Simulation summary

crystal & space group & system & functional & Seebeck coefficient at 600 K (doping 1e+18 per cm³) [μV/K] & Seebeck coefficient at 600 K (doping 1e+19 per cm³) [μV/K] & Seebeck coefficient at 600 K (doping 1e+20 per cm³) [μV/K] & Seebeck coefficient at 600 K (doping 1e+21 per cm³) [μV/K] \\
\hline
Pb2ZrTiO6 & Cm & electrons & HSE06+SOC & -590 & -393 & -206 & -73 \\
AsAu2Ba4P & No. 10 & positive charge carriers (holes) & HSE06+SOC & 765 & 582 & 385 & 199 \\